## PtSnS2Se2 (P2/m, no. 10), free-standing 2D crystal, 1-layer
PBE+D3(BJ) results
cleaving energy: 0.43 J m⁻²

## 2H-WSSe, free-standing 2D crystal, 4L
PET-OMat-S+D3(BJ) (machine-learned potential) results
cleaving energy: 0.59 J m⁻²

## TiHf2S6 (C2/m, no. 12), free-standing 2D crystal, 2L
PBE+D3(BJ) results
cleaving energy: 0.44 J m⁻²

## GaInS2 (P6_3mc, no. 186), free-standing 2D crystal, 3L
r²SCAN+D4 results
cleaving energy: 0.24 J m⁻²

## 2H-VTe2 (P63/mmc), sheet, 1 layer
LDA results
remark: doubtful: it includes the strain energy of another functional's geometry
cleaving energy: 0.30 J m⁻²

## ZnCd2Cl6 (C2/m, no. 12), free-standing 2D crystal, 2L
PBE+D3(BJ) results
cleaving energy: 0.20 J m⁻²

## CuSnO2 (P4mm, no. 99), free-standing 2D crystal, 4L
r²SCAN+D3(BJ) results
cleaving energy: 0.34 J m⁻²

## HfSeTe (P2/m, no. 10), free-standing 2D crystal, 2L
PBE+D3(BJ) results
cleaving energy: 0.47 J m⁻²

## As2Se3 (C2/m), sheet, 3 layers
PBE+D3(BJ) results
cleaving energy: 0.54 J m⁻²

## V2PAsS6 (Cm, no. 8), free-standing 2D crystal, 1-layer
PBE+D3(BJ) results
cleaving energy: 0.39 J m⁻²

## Pt2SnS3Se3 (Cm, no. 8), free-standing 2D crystal, 1-layer
LDA results
cleaving energy: 0.36 J m⁻²

## gamma-GaSe, free-standing 2D crystal, 3L
PBE+D3(BJ) results
cleaving energy: 0.31 J m⁻²

## Bi2Te3 (R-3m), sheet, 2 layers
MACE-MPA-0+D3(BJ) (machine-learned potential) results
cleaving energy: 0.48 J m⁻²

## W2MoS3Se3 (Cm), sheet, 2 layers
PBE+D3(BJ) results
cleaving energy: 0.57 J m⁻²

## Ga2TeSe (P-3m1, no. 164), free-standing 2D crystal, 3L
r²SCAN+D3(BJ) results
cleaving energy: 0.26 J m⁻²

## MoWO6 (Pmc2_1, no. 26), free-standing 2D crystal, 2L
PBE results
remark: doubtful: it includes the strain energy of another functional's geometry
cleaving energy: -0.07 J m⁻²